Crystal & Symmetry & Theory & Result \\
\hline
Fr2Rb2Se & R-3m, no. 166 & DFT-PBEsol & net moment 0.00 μB per atom \\
Fe3Pd2 & I4/mmm, no. 139 & rMS-RPBEl & volume 13.2 Å³ per atom \\
cobalt orthoborate (Co3(BO3)2) & P2_12_12, no. 18 & r2SCAN+U & mean on site force constant (Co) 169 N/m; mean on site force constant (B) 592 N/m; mean on site force constant (O) 316 N/m \\
GeSi3 & P-6m2 & DFT (LDA) & calculated band gap 0.30 eV \\